DFT results

r2SCAN predicts that SrCdTl₂ [Fm3̄m] has a states at Fermi level with spin-orbit coupling of 0.27 per eV per atom.

r2SCAN predicts that LiAcPt₂Sn₂ [P3̄m1] has a states at Fermi level with spin-orbit coupling of 0.52 per eV per atom.

r2SCAN gives Ca₂AgSn₂ [C2/m] a states at Fermi level with spin-orbit coupling of 0.33 per eV per atom.

r2SCAN+rVV10 gives Fe₄Te₃Se [Imm2] a states at Fermi level with spin-orbit coupling of 0.13 per eV per atom.

r2SCAN gives Rh₂Ir₇ [P3̄1m] a states at Fermi level with spin-orbit coupling of 0.92 per eV per atom and a cohesive energy with spin-orbit coupling of 6.16 eV/atom.

r2SCAN gives W₅Mo₄ [C2/m] a states at Fermi level with spin-orbit coupling of 0.43 per eV per atom.

r2SCAN predicts that CaAu₃In₂ [P6/mmm] has a states at Fermi level with spin-orbit coupling of 0.28 per eV per atom.

r2SCAN gives ZrFeSn [P6̄2m] a states at Fermi level with spin-orbit coupling of 0.45 per eV per atom.